Simulation summary

compound  symmetry  case  method  result
thallium tellurite (Tl2TeO3)  P21/c, no. 14  Cr-on-Te substitution  r2SCAN+rVV10 with HSE06 band edges  (+1/+2) double donor level above the valence band 1.28 eV; (+1/+2) double donor level below the conduction band 1.82 eV; (0/+1) donor level above the valence band 1.85 eV; (0/+1) donor level below the conduction band 1.24 eV; (-1/0) acceptor level above the valence band 2.06 eV; (-1/0) acceptor level below the conduction band 1.03 eV
Al2Fe2Re3Cr  Fmmm, no. 69  -  GGA-PBEsol  density 12.57 g/cm3; avg. NN distance rNN 2.537 angstrom; unit cell dimension a 5.956 angstrom; b lattice parameter 8.217 angstrom; c-axis lattice parameter 8.380 angstrom; average nearest-neighbor distance around Cr (CN = 14) 2.723 angstrom